With r2SCAN with HSE06 band edges, we obtain for Si(Zn) in Zn2Si2SbAs3 (C2) (in the growth that favours it most) (remark: further charges may be stable) a formation energy ΔEf with the Fermi level at the center of the bandgap of 1.81 eV. Calculations on Te vacancy in K2Te3 (Pnma) (site 4c at 0.24 0.25 0.79, in the growth that favours it most) with r2SCAN+rVV10 with HSE06 band edges (remark: further charges may be stable) yield a formation energy ΔEf with the Fermi level at the center of the bandgap of 0.70 eV. Calculations on Dy(Ba) in Nb2Ba4TeO12 (R3m) (site 3a at 0 0 0, in the growth that favours it most) with r2SCAN with HSE06 band edges yield a formation energy ΔEf with the Fermi level at the center of the bandgap of 0.93 eV. Calculations on interstitial H in Mg5ZnO6 (C2/m) (in the growth that favours it most) with r2SCAN with HSE06 band edges yield a formation energy ΔEf with the Fermi level at the center of the bandgap of 2.16 eV. Calculations on interstitial Y in orthorhombic YF3 (Pnma) (in the growth that favours it most) with r2SCAN with HSE06 band edges yield a formation energy ΔEf with the Fermi level at the center of the bandgap of -0.98 eV. Calculations on Si(Ga) in Ga3O7P (R3m) (in the growth that favours it most) with r2SCAN with HSE06 band edges yield a formation energy ΔEf with the Fermi level at the center of the bandgap of 0.10 eV. Calculations on Ca(Y) in YMgInS4 (yttrium magnesium indium sulfide) (Imma) (in the growth that favours it most) with r2SCAN with HSE06 band edges (remark: further charges may be stable) yield a formation energy ΔEf with the Fermi level at the center of the bandgap of 1.11 eV. With r2SCAN+rVV10 with HSE06 band edges, we obtain for V(In) in Ba2BiInS5 (barium bismuth indium sulfide) (Cmc2_1) (in the growth that favours it most) (remark: further charges may be stable) a formation energy ΔEf with the Fermi level at the center of the bandgap of 1.29 eV. With r2SCAN+rVV10 with HSE06 band edges, we obtain for H vacancy in C19H20O (Cmc21) (site 8b at 0.09 0.03 0.13, in equilibrium with the phases into which the crystal would decompose) a formation energy ΔEf with the Fermi level at the center of the bandgap of 1.44 eV. With r2SCAN with HSE06 band edges, we obtain for Mg(Zn) in Mg3ZnS4 (magnesium zinc sulfide) (P-43m) (in the growth that favours it most) a formation energy ΔEf with the Fermi level at the center of the bandgap of -0.05 eV. Calculations on Dy substituting for Cu in RbCu2VS4 (#40) (site 4b at 0.25 0.4 0.25, in the growth that favours it most) with r2SCAN with HSE06 band edges (remark: further charges may be stable) yield a formation energy ΔEf with the Fermi level at the center of the bandgap of 2.25 eV. With r2SCAN with HSE06 band edges, we obtain for Ge vacancy in alpha-PbO2-type GeO2 (Pbcn) (in the growth that favours it most) (remark: further charges may be stable) a formation energy ΔEf with the Fermi level at the center of the bandgap of 8.42 eV.